Formula & Symmetry & Case & Theory & Result \\
\hline
NiCoRhO4 & P4_122 & at a temperature of 600 K & r2SCAN+U & cutoff frequency for 50% of the phonon heat transport in 100 nm grains 83 cm-1; cutoff frequency for 90% of the phonon heat transport in 100 nm grains 192 cm-1 \\
B2 VRu & Pm-3m & -3% biaxial strain in the (111) plane, other dimensions held & DFT-r2SCAN & density of states N(E) averaged over approximately EF ± 0.2 eV 1.382 states/eV per atom; Fermi velocity averaged over the Fermi surface 3.469 10⁵ m/s; strain energy 49.40 meV atom⁻¹; average in-plane stress (σxx + σyy)/2 (tensile > 0) -21.55 GPa \\
silver aluminum diselenide (AgAlSe2) & P-4m2 & - & r2SCAN+rVV10 and r2SCAN & elastic modulus c11 99.2 GPa; elastic modulus c12 32.1 GPa; elastic modulus c13 54.0 GPa; elastic modulus c33 88.6 GPa; elastic modulus c44 17.1 GPa; elastic modulus c66 8.1 GPa \\
Fe3Co2 & I4/mmm & - & DFT-r2SCAN & local magnetic moment on Co 1.97 Bohr magnetons \\
Zr3PdGa3 & C2/m & - & DFT-r2SCAN & ⟨q_Bader⟩(Zr) 1.42 e; ⟨q_Bader⟩(Pd) -1.19 e; ⟨q_Bader⟩(Ga) -1.03 e \\
SrAu(SeO3)2 & C2/c & - & DFT-r2SCAN & mean Bader basin volume V_Bader of Sr 17.5 Å^3; mean Bader basin volume V_Bader of Au 21.8 Å^3; mean Bader basin volume V_Bader of Se 15.3 Å^3; mean Bader basin volume V_Bader of O 16.0 Å^3 \\
LiYMgWN4 & I-4 & - & DFT-r2SCAN & compression modulus 78 GPa \\
LaNi4Ag & P-6m2 & - & DFT-r2SCAN & net magnetic moment μ 0.2 μB per atom \\